DFT results

When LiSi₂N₃ (Cmc2₁) is calculated with r²SCAN, the elastic modulus c11 is 365 GPa, the elastic modulus c12 is 81.5 GPa, the elastic modulus c13 is 70.6 GPa, the elastic modulus c22 is 326 GPa, the elastic modulus c23 is 66.9 GPa and the elastic modulus c33 is 398 GPa.
We ran r²SCAN on Ni₂InSn (Pmm2) and found that its elastic modulus c11 is 218 GPa, its elastic modulus c12 is 66.6 GPa, its elastic modulus c13 is 67.0 GPa, its elastic modulus c22 is 199 GPa, its elastic modulus c23 is 113 GPa and its elastic modulus c33 is 198 GPa.
When Sn₂TeS (Pmc2₁) is calculated with r2SCAN+rVV10, the elastic modulus c44 is 16.9 GPa, the elastic modulus c55 is 16.1 GPa and the elastic modulus c66 is 36.1 GPa.
When ScPd₅Zn₄ (P4/mmm) is calculated with r²SCAN, the elastic modulus c11 is 161 GPa, the elastic modulus c12 is 155 GPa, the elastic modulus c13 is 115 GPa, the elastic modulus c33 is 243 GPa, the elastic modulus c44 is 59.8 GPa and the elastic modulus c66 is 85.5 GPa.
We ran r²SCAN on Y₂Ti₂O₇ (Cmc2₁) and found that its elastic modulus c11 is 284 GPa, its elastic modulus c12 is 121 GPa, its elastic modulus c13 is 174 GPa, its elastic modulus c22 is 225 GPa, its elastic modulus c23 is 95.5 GPa and its elastic modulus c33 is 193 GPa.
We ran r²SCAN on Mg₂Ru₅B₄ (Pbam) and found that its elastic modulus c11 is 377 GPa, its elastic modulus c12 is 171 GPa, its elastic modulus c13 is 156 GPa, its elastic modulus c22 is 399 GPa, its elastic modulus c23 is 141 GPa and its elastic modulus c33 is 521 GPa.
We ran r2SCAN+rVV10 on Ba₈GaN₂ (C2/m) and found that its elastic modulus c46 is -2.1 GPa.
When Mg₃In₅ (I4/mmm) is calculated with r²SCAN, the elastic modulus c11 is 62.5 GPa, the elastic modulus c12 is 37.7 GPa, the elastic modulus c13 is 33.3 GPa, the elastic modulus c33 is 80.8 GPa, the elastic modulus c44 is 14.2 GPa and the elastic modulus c66 is 18.2 GPa.